In4SbTe3 [I4/mmm] was studied in Eliashberg theory (on r2SCAN's linear response, with PBEsol's spin-orbit correction), where its r2SCAN λ⟨ω²⟩ with spin-orbit correction where applied equals 56 meV² and its logarithmic average phonon frequency ω_log in r2SCAN, including any spin-orbit correction equals 9.4 meV.

Within r2SCAN meta-GGA, Ga₃NdZn [I4mm, #107] is found to have a r2SCAN λ⟨ω²⟩ with spin-orbit correction where applied of 60 meV² and an ω_log of 9.6 meV.